Computed values

r2SCAN+rVV10 gives GaTe4Y5 (I4/m) a shear modulus of 37.5 GPa, a Young's modulus E of 94.1 GPa, a Poisson ratio of 0.25, a crystallographic density Dx of 5.97 g cm⁻³, a bulk modulus B of 63.7 GPa and a universal anisotropic index of 1.3. DFT-r2SCAN gives MgRh3Zn2 (P4/mmm) a shear modulus of 77.2 GPa, a Young's modulus E of 200 GPa, a Poisson ratio of 0.30, a crystallographic density Dx of 9.31 g cm⁻³, a bulk modulus B of 166 GPa and a universal anisotropic index of 0.50. DFT-r2SCAN predicts that Hf6N2O (P-31m) has a shear modulus of 110 GPa, a Young's modulus E of 277 GPa, a Poisson ratio of 0.26, a crystallographic density Dx of 13.5 g cm⁻³, a bulk modulus B of 189 GPa and a universal anisotropic index of 0.06. DFT-r2SCAN gives Ca3Hf3MgO12Zr (P1) a shear modulus of 93 GPa and a Young's modulus E of 237 GPa.